Calculated properties

r2SCAN+rVV10 gives HgS$_2$SeZn$_2$ (No. 36) a cell volume of 531.8 Å³ and a number of formula units Z of 4.
revPBE+D3(BJ) predicts that antiperovskite Ca$_3$OPb (No. 221) has a cell volume (5 atoms) of 111.9 Å³.
MACE-MPA-0+D3(BJ) (machine-learned potential) gives strontium hafnium oxide (SrHfO$_3$) (No. 127) a cell volume of 137.1 Å³, a number of atoms in the cell of 10 and a volume per atom of 13.71 Å³.
revTPSS gives CaTiAu2Ge (I-4m2) a cell volume (10 atoms) of 198.1 Å³.